First-principles data

NbTe4 (space group P4/mcc), +1.5% biaxial strain in (100), no Poisson relaxation
functional: PBEsol+DMFT
electronic heat capacity coefficient γ: 3.325 mJ/(mol K²)

Mo6PtAl (space group Pm-3)
functional: PBEsol+DMFT
electronic heat capacity coefficient γ: 10.384 mJ/(mol K²)

SmNi2Sb2 (space group I4/mmm)
functional: PBEsol+DMFT
remark: not the ground state
electronic heat capacity coefficient γ: 4.780 mJ/(mol K²)

Co2CuSn (space group Amm2)
functional: PBEsol+DMFT
electronic heat capacity coefficient γ: 29.404 mJ/(mol K²)

HfZrCo2Zn (space group Imm2), [010] axis strained uniaxially by +0.75%
functional: PBEsol+DMFT
electronic heat capacity coefficient γ: 12.030 mJ/(mol K²)

BaSrRhGe (space group R3m), biaxially strained by -3% in the (0001) plane
functional: PBEsol+DMFT
electronic heat capacity coefficient γ: 12.708 mJ/(mol K²)

Nb2MnIn (space group P4/mmm), -1.5% biaxial strain in the (001) plane, other dimensions held
functional: PBEsol+DMFT
electronic heat capacity coefficient γ: 9.920 mJ/(mol K²)

(110)-oriented Fe4IrAl5 surface (space group P4/mmm), 8.2 Å thick
functional: PBEsol+DMFT
electronic heat capacity coefficient γ: 138.3 mJ/(mol K²)

MgCo2AsP (space group I4mm)
functional: PBEsol+DMFT
electronic heat capacity coefficient γ: 9.200 mJ/(mol K²)

PdNi3Ge2 (space group P4mm)
functional: PBEsol+DMFT
electronic heat capacity coefficient γ: 2.766 mJ/(mol K²)

Ti2WIn (space group P4/mmm)
functional: PBEsol+DMFT
electronic heat capacity coefficient γ: 7.004 mJ/(mol K²)

Co4Cu3 (space group I4/mmm), [100] axis strained uniaxially by -1%
functional: PBEsol+DMFT
electronic heat capacity coefficient γ: 94.36 mJ/(mol K²)

VZn2Ga (space group P4/mmm)
functional: PBEsol+DMFT
electronic heat capacity coefficient γ: 4.120 mJ/(mol K²)

ScReNi4 (space group F-43m)
functional: PBEsol+DMFT
electronic heat capacity coefficient γ: 41.622 mJ/(mol K²)

TiAu3 (space group Fmmm)
functional: PBEsol+DMFT
electronic heat capacity coefficient γ: 10.368 mJ/(mol K²)

(110)-oriented TiMn2Sb surface (space group Fm-3m), 4.2 Å thick
functional: PBEsol+DMFT
electronic heat capacity coefficient γ: 76.08 mJ/(mol K²)